First-principles data

V4Mn5Al (space group P4/mmm) was studied in DFT (r2SCAN), where its spectral position of the reflectivity minimum equals 470 nm and its reflectance at the local minimum of the reflection spectrum equals 46 %.
NiAgZn2 (space group P4/mmm) was studied in DFT (r2SCAN), where its spectral position of the reflectivity minimum equals 490 nm and its reflectance at the local minimum of the reflection spectrum equals 37 %.
FeCo2Ir (space group P4/mmm) was studied in DFT (r2SCAN), where its spectral position of the reflectivity minimum equals 500 nm and its reflectance at the local minimum of the reflection spectrum equals 51 %.
Within DFT (r2SCAN), HfNbCu (space group P4/nmm) is found to have a spectral position of the reflectivity minimum of 430 nm and a reflectance at the local minimum of the reflection spectrum of 51 %.